Calculated properties

Sc3Au2Ag [P4/mmm] | r2SCAN+rVV10 | unit cell volume: 116.3 Å³ | number of formula units Z: 1
cubic As2O3 [I-43d, #220] | DFT-r2SCAN | unit cell volume (Z = 8): 648.4 Å³
tetragonal NaHgCl3 [I-4m2, #119] | r2SCAN+rVV10 | unit cell volume (10 atoms): 271.7 Å³
orthorhombic CsInI2 [Pnma, #62] | r2SCAN+rVV10 | unit cell volume: 741.1 Å³ | number of atoms in the cell: 16